Computed values

crystal, symmetry, functional, result
Bi₂Sb₂Se₅Te, No. 11, r2SCAN+rVV10, unit cell volume (20 atoms) 582.8 Å³
CMoNTa, No. 8, rev-vdW-DF2, unit cell volume 85.24 Å³; number of atoms in the cell 8; volume per atom 10.65 Å³
CsF₅Tl₄, No. 82, DFT-HSE06, unit cell volume (20 atoms) 499.8 Å³
Pd₃Rb₂S₄, No. 70, MACE-MPA-0 (machine-learned potential), unit cell volume (Z = 8) 1885 Å³
Br₇MoTc, No. 2, r2SCAN+rVV10, unit cell volume 567.2 Å³; number of formula units Z 2
Sr7Nb6O21, R-3, DFT-r2SCAN, "unit cell volume (hexagonal axes, 102 atoms) 1356 Å³"
Ba₂Sb, No. 225, r2SCAN-L, unit cell volume 555.1 Å³; number of atoms in the cell 12; volume per atom 46.26 Å³
SrPdSn4, Cmcm, PET-OMAD-S (machine-learned potential), unit cell volume (Z = 4) 599.8 Å³; volume per atom 24.99 Å³
O₂₄PtTi₁₁, No. 8, DFT-r2SCAN, unit cell volume 864.0 Å³; number of formula units Z 2
C₅Nb₄P₃Ta₄, No. 8, DFT-PBEsol, unit cell volume (Z = 2) 417.8 Å³
Cu₂MnTe₂, No. 166, r2SCAN+rVV10, unit cell volume (hexagonal axes) 696.6 Å³; number of atoms in the cell 30
ordered LiBr₀.₅Cl₀.₅, No. 166, DFT-PBEsol, "unit cell volume (hexagonal axes, 12 atoms) 216.1 Å³; volume per atom 18.01 Å³"